DFT results

- Ba3HfS5 (space group I4/mcm): DFT-PBE unit-cell volume 1052 Å³, number of formula units Z 4, volume per atom 29.22 Å³